Crystal	Symmetry	System	Functional	Remark	Result
wolframite-type ScTaO4	P2/c	N on O's site, site 4g at 0.28 0.39 0.06	HSE06 hybrid DFT	-	zero-phonon line for electron capture in charge state 0 3.65 eV; d<sub>FC</sub> (electron capture, initial charge state 0) 1.25 eV; mean phonon energy E<sub>ph</sub> for capture of an electron by the 0 charge state 59 meV; lower bound on the HR factor for electron capture at charge 0 21.2; classical energy barrier to non-radiative electron capture by the defect in charge state 0 1.15 eV; free-to-bound emission peak (radiative electron capture, initial q = 0) 2.40 eV
monazite-type SrSeO<sub>4</sub>	-	substitutional lithium on the strontium site (LiSr)	r²SCAN with HSE06 band edges	-	zero-phonon line for electron capture in charge state 0 4.24 eV; d<sub>FC</sub> (electron capture, initial charge state 0) 1.50 eV; mean phonon energy E<sub>ph</sub> for capture of an electron by the 0 charge state 58 meV; lower bound on the HR factor for electron capture at charge 0 25.7; classical energy barrier to non-radiative electron capture by the defect in charge state 0 1.25 eV; free-to-bound emission peak (radiative electron capture, initial q = 0) 2.74 eV
scheelite-type WBaO<sub>4</sub>	-	substitutional tantalum on the tungsten site (TaW)	r²SCAN with HSE06 band edges	further charges may be stable	zero-phonon line for electron capture in charge state 0 4.45 eV; d<sub>FC</sub> (electron capture, initial charge state 0) 1.03 eV; mean phonon energy E<sub>ph</sub> for capture of an electron by the 0 charge state 50 meV; lower bound on the HR factor for electron capture at charge 0 20.6; classical energy barrier to non-radiative electron capture by the defect in charge state 0 2.83 eV; free-to-bound emission peak (radiative electron capture, initial q = 0) 3.42 eV
monoclinic PdSeO<sub>3</sub>	P2<sub>1</sub>/m, No. 11	lithium interstitial (Li<sub>i</sub>)	r²SCAN+rVV10 with HSE06 band edges	-	zero-phonon transition energy for hole capture by the q = 0 defect 1.97 eV; lattice relaxation energy for hole capture by the 0 charge state 0.19 eV; avg. phonon energy (h⁺ capture at q = 0) 55 meV; lower-bound estimate of the Huang–Rhys parameter S for hole trapping in charge state 0 3.5; classical hole capture barrier from the configuration coordinate diagram (initial charge 0) 4.15 eV; luminescence band maximum for radiative capture of a hole by the defect with charge 0 1.78 eV
orthorhombic CsYCdSe<sub>3</sub> (cesium yttrium cadmium selenide)	Cmcm, No. 63	selenium vacancy (VSe), Wyckoff position 8f (0, 0.38, 0.54)	r²SCAN+rVV10 with HSE06 band edges	further charges may be stable	zero-phonon line for electron capture in charge state +1 1.99 eV; d<sub>FC</sub> (electron capture, initial charge state +1) 0.68 eV; mean phonon energy E<sub>ph</sub> for capture of an electron by the +1 charge state 17 meV; lower bound on the HR factor for electron capture at charge +1 40.9; classical energy barrier to non-radiative electron capture by the defect in charge state +1 0.64 eV; free-to-bound emission peak (radiative electron capture, initial q = +1) 1.31 eV
orthorhombic Ba<sub>2</sub>GeS<sub>4</sub>	Pnma, No. 62	sulfur vacancy (VS), 4c site (0.19, 0.25, 0.41)	r²SCAN+rVV10 with HSE06 band edges	further charges may be stable; The perfect crystal gains by a distortion that a defect or a carrier set off in another calculation, so it is probably unstable at 0 K, and these numbers are for the undistorted form; From another starting structure this defect rearranged the whole cell, so a lower form exists, its energies are upper limits, and its levels may be wrong	zero-phonon line for electron capture in charge state +1 2.11 eV; d<sub>FC</sub> (electron capture, initial charge state +1) 1.01 eV; mean phonon energy E<sub>ph</sub> for capture of an electron by the +1 charge state 29 meV; lower bound on the HR factor for electron capture at charge +1 34.4; classical energy barrier to non-radiative electron capture by the defect in charge state +1 0.30 eV; free-to-bound emission peak (radiative electron capture, initial q = +1) 1.10 eV
monoclinic Bi<sub>6</sub>HfO<sub>16</sub>P<sub>2</sub>	C2, No. 5	interstitial oxygen (O<sub>i</sub>)	r²SCAN with HSE06 band edges	-	zero-phonon line for electron capture in charge state -1 2.49 eV; d<sub>FC</sub> (electron capture, initial charge state -1) 1.53 eV; mean phonon energy E<sub>ph</sub> for capture of an electron by the -1 charge state 48 meV; classical energy barrier to non-radiative electron capture by the defect in charge state -1 0.15 eV; free-to-bound emission peak (radiative electron capture, initial q = -1) 0.96 eV; emission bandwidth at 300 K for electron capture by a center of charge -1 0.75 eV
orthorhombic perovskite ZrSrO<sub>3</sub>	Pnma, No. 62	substitutional lithium on the strontium site (LiSr)	r²SCAN with HSE06 band edges	-	zero-phonon line for electron capture in charge state 0 4.46 eV; d<sub>FC</sub> (electron capture, initial charge state 0) 1.19 eV; mean phonon energy E<sub>ph</sub> for capture of an electron by the 0 charge state 53 meV; lower bound on the HR factor for electron capture at charge 0 22.7; classical energy barrier to non-radiative electron capture by the defect in charge state 0 2.25 eV; free-to-bound emission peak (radiative electron capture, initial q = 0) 3.27 eV
tetragonal ZnGa<sub>2</sub>S<sub>4</sub> (zinc gallium sulfide)	P-42m, No. 111	substitutional magnesium on the gallium site (MgGa)	r²SCAN with HSE06 band edges	further charges may be stable	zero-phonon line for electron capture in charge state 0 2.50 eV; d<sub>FC</sub> (electron capture, initial charge state 0) 0.53 eV; mean phonon energy E<sub>ph</sub> for capture of an electron by the 0 charge state 26 meV; lower bound on the HR factor for electron capture at charge 0 20.4; classical energy barrier to non-radiative electron capture by the defect in charge state 0 1.83 eV; free-to-bound emission peak (radiative electron capture, initial q = 0) 1.97 eV
rhombohedral YOF	-	substitutional sulfur on the fluorine site (SF)	r²SCAN with HSE06 band edges	further charges may be stable	zero-phonon line for electron capture in charge state 0 4.50 eV; d<sub>FC</sub> (electron capture, initial charge state 0) 1.20 eV; mean phonon energy E<sub>ph</sub> for capture of an electron by the 0 charge state 52 meV; lower bound on the HR factor for electron capture at charge 0 23.1; classical energy barrier to non-radiative electron capture by the defect in charge state 0 2.28 eV; free-to-bound emission peak (radiative electron capture, initial q = 0) 3.30 eV
rock-salt SrSe	Fm-3m	interstitial H	r²SCAN+rVV10 with HSE06 band edges	-	zero-phonon line for electron capture in charge state 0 1.67 eV; d<sub>FC</sub> (electron capture, initial charge state 0) 0.78 eV; mean phonon energy E<sub>ph</sub> for capture of an electron by the 0 charge state 18 meV; lower bound on the HR factor for electron capture at charge 0 43.8; classical energy barrier to non-radiative electron capture by the defect in charge state 0 0.26 eV; free-to-bound emission peak (radiative electron capture, initial q = 0) 0.89 eV
monoclinic Sr<sub>2</sub>Zr<sub>3</sub>O<sub>8</sub> (strontium zirconium oxide)	C2/m, No. 12	substitutional praseodymium on the strontium site (PrSr)	r²SCAN with HSE06 band edges	further charges may be stable	zero-phonon transition energy for hole capture by the q = 0 defect 4.87 eV; lattice relaxation energy for hole capture by the 0 charge state 0.96 eV; avg. phonon energy (h⁺ capture at q = 0) 64 meV; lower-bound estimate of the Huang–Rhys parameter S for hole trapping in charge state 0 15.0; classical hole capture barrier from the configuration coordinate diagram (initial charge 0) 4.00 eV; luminescence band maximum for radiative capture of a hole by the defect with charge 0 3.91 eV
trigonal Zn<sub>2</sub>Sr<sub>2</sub>O<sub>2</sub>SeS	P3m1, No. 156	substitutional lithium on the zinc site (LiZn), on the 1c lattice site with fractional coordinates 2/3, 1/3, 0.26	r²SCAN with HSE06 band edges	further charges may be stable	zero-phonon line for electron capture in charge state 0 2.70 eV; d<sub>FC</sub> (electron capture, initial charge state 0) 0.70 eV; mean phonon energy E<sub>ph</sub> for capture of an electron by the 0 charge state 38 meV; lower bound on the HR factor for electron capture at charge 0 18.5; classical energy barrier to non-radiative electron capture by the defect in charge state 0 1.44 eV; free-to-bound emission peak (radiative electron capture, initial q = 0) 2.00 eV
monoclinic Cu<sub>2</sub>B<sub>2</sub>SeS<sub>3</sub>	C2, No. 5	substitutional fluorine on the sulfur site (FS), 4c site (0.25, 0.77, 0.31)	r²SCAN with HSE06 band edges	further charges may be stable	zero-phonon transition energy for hole capture by the q = -1 defect 1.75 eV; lattice relaxation energy for hole capture by the -1 charge state 0.37 eV; luminescence band maximum for radiative capture of a hole by the defect with charge -1 1.37 eV; spectral width of the emission at T = 300 K (h⁺ capture, initial q = -1) 0.36 eV
trigonal Sc<sub>2</sub>CF<sub>2</sub>	P-3m1, No. 164	scandium vacancy (VSc)	r²SCAN+rVV10 with HSE06 band edges	-	zero-phonon line for electron capture in charge state -1 1.01 eV; d<sub>FC</sub> (electron capture, initial charge state -1) 0.53 eV; mean phonon energy E<sub>ph</sub> for capture of an electron by the -1 charge state 54 meV; lower bound on the HR factor for electron capture at charge -1 9.8; classical energy barrier to non-radiative electron capture by the defect in charge state -1 0.11 eV; free-to-bound emission peak (radiative electron capture, initial q = -1) 0.48 eV
monoclinic Ba<sub>2</sub>Bi<sub>2</sub>O<sub>5</sub> (barium bismuth oxide)	P2<sub>1</sub>/c, No. 14	substitutional nitrogen on the oxygen site (NO), 2a (0, 0, 0)	r²SCAN with HSE06 band edges	further charges may be stable	zero-phonon line for electron capture in charge state 0 1.74 eV; d<sub>FC</sub> (electron capture, initial charge state 0) 0.74 eV; mean phonon energy E<sub>ph</sub> for capture of an electron by the 0 charge state 38 meV; lower bound on the HR factor for electron capture at charge 0 19.6; classical energy barrier to non-radiative electron capture by the defect in charge state 0 0.34 eV; free-to-bound emission peak (radiative electron capture, initial q = 0) 1.00 eV
monoclinic Sc<sub>2</sub>Se<sub>3</sub>O<sub>10</sub>	P2<sub>1</sub>/c, No. 14	substitutional chlorine on the oxygen site (ClO), 4e site (0.23, 0.53, 0.48)	r²SCAN with HSE06 band edges	-	zero-phonon line for electron capture in charge state +1 3.13 eV; d<sub>FC</sub> (electron capture, initial charge state +1) 1.78 eV; mean phonon energy E<sub>ph</sub> for capture of an electron by the +1 charge state 48 meV; lower bound on the HR factor for electron capture at charge +1 37.4; classical energy barrier to non-radiative electron capture by the defect in charge state +1 0.26 eV; free-to-bound emission peak (radiative electron capture, initial q = +1) 1.35 eV
tetragonal ErPO<sub>4</sub>	I4<sub>1</sub>/amd, No. 141	substitutional nitrogen on the oxygen site (NO)	r²SCAN with HSE06 band edges	-	zero-phonon line for electron capture in charge state 0 5.20 eV; d<sub>FC</sub> (electron capture, initial charge state 0) 1.20 eV; mean phonon energy E<sub>ph</sub> for capture of an electron by the 0 charge state 79 meV; lower bound on the HR factor for electron capture at charge 0 15.1; free-to-bound emission peak (radiative electron capture, initial q = 0) 4.00 eV
I-WCu<sub>2</sub>S<sub>4</sub>	-	tungsten vacancy (VW)	r²SCAN+rVV10 with HSE06 band edges	further charges may be stable	zero-phonon transition energy for hole capture by the q = -1 defect 1.58 eV; lattice relaxation energy for hole capture by the -1 charge state 0.27 eV; luminescence band maximum for radiative capture of a hole by the defect with charge -1 1.31 eV; spectral width of the emission at T = 300 K (h⁺ capture, initial q = -1) 0.28 eV
tetragonal Ba<sub>3</sub>TiS<sub>5</sub> (barium titanium sulfide)	I4/mcm, No. 140	substitutional chromium on the titanium site (CrTi)	r²SCAN+rVV10 with HSE06 band edges	-	zero-phonon transition energy for hole capture by the q = -1 defect 1.35 eV; lattice relaxation energy for hole capture by the -1 charge state 0.51 eV; avg. phonon energy (h⁺ capture at q = -1) 33 meV; lower-bound estimate of the Huang–Rhys parameter S for hole trapping in charge state -1 15.8; classical hole capture barrier from the configuration coordinate diagram (initial charge -1) 0.34 eV; luminescence band maximum for radiative capture of a hole by the defect with charge -1 0.84 eV
orthorhombic AgLaSrSe<sub>2</sub>S	Cmcm, No. 63	lanthanum vacancy (VLa)	r²SCAN+rVV10 with HSE06 band edges	further charges may be stable	zero-phonon transition energy for hole capture by the q = -1 defect 1.16 eV; lattice relaxation energy for hole capture by the -1 charge state 0.94 eV
ilmenite-type VCuO<sub>3</sub>	R-3, No. 148	interstitial copper (Cu<sub>i</sub>)	r²SCAN with HSE06 band edges	-	zero-phonon transition energy for hole capture by the q = 0 defect 1.05 eV; lattice relaxation energy for hole capture by the 0 charge state 0.19 eV; avg. phonon energy (h⁺ capture at q = 0) 57 meV; lower-bound estimate of the Huang–Rhys parameter S for hole trapping in charge state 0 3.3; classical hole capture barrier from the configuration coordinate diagram (initial charge 0) 1.02 eV; luminescence band maximum for radiative capture of a hole by the defect with charge 0 0.87 eV
2H-WS<sub>2</sub>	P6<sub>3</sub>/mmc, No. 194	substitutional aluminum on the tungsten site (AlW)	HSE06 hybrid DFT	further charges may be stable	zero-phonon line for electron capture in charge state 0 1.20 eV; d<sub>FC</sub> (electron capture, initial charge state 0) 0.06 eV; free-to-bound emission peak (radiative electron capture, initial q = 0) 1.14 eV; emission bandwidth at 300 K for electron capture by a center of charge 0 0.13 eV
rock-salt SrS	Fm-3m	P on S's site	r²SCAN+rVV10 with HSE06 band edges	-	zero-phonon line for electron capture in charge state 0 1.83 eV; d<sub>FC</sub> (electron capture, initial charge state 0) 0.48 eV; mean phonon energy E<sub>ph</sub> for capture of an electron by the 0 charge state 25 meV; lower bound on the HR factor for electron capture at charge 0 19.6; classical energy barrier to non-radiative electron capture by the defect in charge state 0 0.94 eV; free-to-bound emission peak (radiative electron capture, initial q = 0) 1.35 eV